We ran r2SCAN+U+rVV10 on MnSn2(BO3)2 (C2/m) (at 300 K) and found that its median speed (heat carriers along the worst direction) is 1.2 km/s and its median lifetime (heat carriers along the worst direction) is 19 ps.
When IrGe (iridium germanide) (Pnma) (T = 300 K) is calculated with r2SCAN meta-GGA, the median speed (heat carriers along the worst direction) is 1.4 km/s and the median lifetime (heat carriers along the worst direction) is 8.4 ps.
We ran r2SCAN+rVV10 on K$_{2}$MnTe$_{2}$ (potassium manganese telluride) (Ibam) (T = 300 K) and found that its median speed (heat carriers along the best direction) is 1.3 km/s and its median lifetime (heat carriers along the best direction) is 9.2 ps.
When CoPt2O6 (P-31m) (at 300 K) is calculated with r2SCAN+U, the median speed (heat carriers along the worst direction) is 1.4 km/s and the median lifetime (heat carriers along the worst direction) is 23 ps.